First-principles data

Calculations on AlSbGa$_{2}$Se$_{4}$Te$_{2}$ (space group R3m) (2 + 2 superlattice) with HSE06+D3 (remark: doubtful) yield a calculated electronic band gap of 0.44 eV.
Calculations on Y$_{4}$BiPSe$_{2}$ (space group P2/m) with r²SCAN+rVV10 yield a single-crystal elastic constant C44 of 65.4 GPa, a single-crystal elastic constant C55 of 61.8 GPa, a single-crystal elastic constant C66 of 51.2 GPa, a single-crystal elastic constant C15 of -21.2 GPa, a single-crystal elastic constant C25 of 21.2 GPa and a single-crystal elastic constant C35 of 1.6 GPa.
Calculations on Y2Ru3Si5 (space group Ibam) with r2SCAN yield a CIE L* of 72, a CIELAB red-green coordinate a* of 0.00, a color parameter b* of 1 and a chroma (C*$_{ab}$) of 1.
With r2SCAN, we obtain for Ti$_{10}$Si$_{3}$As$_{3}$ (space group P$\bar{6}$2m) a rigidity modulus of 74 GPa and an E of 188 GPa.
With r²SCAN+rVV10, we obtain for cesium(110) (Im$\bar{3}$m) covered by molybdenum(110) (Im$\bar{3}$m) a work of separation of 1.01 J/m², a shortest interatomic distance across the interface of 3.42 angstrom and a ΔΦ (Mo relative to Cs) of 2.73 eV.
With r2SCAN, we obtain for Y$_{5}$PdAu$_{4}$ (space group P4/mmm) a compression modulus of 95 GPa.
With r²SCAN+SOC, we obtain for hole carriers in Pd$_{5}$InP (space group P4/mmm) (remark: The undoped crystal's own electrons and holes change the coefficient by 10 μV/K or more up to 10²¹ per cm³ at 300 K, up to 10²¹ at 600 K and up to 10²¹ at 900 K, and the second set's often at heavier doping and lower temperature too. Those values, of which some even have their sign reversed, hang on the overlap, and on giving electrons and holes the same relaxation time. r2SCAN can close a real gap) a thermoelectric power at 300 K and a carrier density of 1e+18 cm⁻³ of -1 μV K⁻¹, a thermoelectric power at 300 K and a carrier density of 1e+19 cm⁻³ of -1 μV K⁻¹, a thermoelectric power at 300 K and a carrier density of 1e+20 cm⁻³ of -1 μV K⁻¹ and a thermoelectric power at 300 K and a carrier density of 1e+21 cm⁻³ of -1 μV K⁻¹.
With r2SCAN, we obtain for Sr2Pd3AuSn4 (space group P-4m2) a real part ε$_{1}$ of the complex permittivity for 633 nm light of -9.8 and an ε″(633 nm) of 10.
Calculations on Sc$_{2}$S$_{3}$ (space group R$\bar{3}$c) with r2SCAN yield a volume of 21.2 Å³ per atom.
With r2SCAN, we obtain for Sr$_{3}$Pd$_{2}$Ga$_{9}$ (space group Immm) a Sr 4d projected DOS at the Fermi level (states/eV per Sr atom) of 0.36, a Pd 4d projected DOS at the Fermi level (states/eV per Pd atom) of 0.25, a Ga 4s projected DOS at the Fermi level (states/eV per Ga atom) of 0.037 and a Ga 4p projected DOS at the Fermi level (states/eV per Ga atom) of 0.31.
With r2SCAN, we obtain for TiMn$_{7}$Co$_{16}$Si$_{8}$ (space group Fm$\bar{3}$m) a net spin moment of 1.16 μB/atom.
Calculations on NaMoTl2F6 (space group Fm-3m) with PBEsol+DMFT yield a maximum long-time d-shell magnetic moment in the paramagnetic phase of 2.862 μB and a max. d-shell μ$_{inst}$ of 2.956 μB.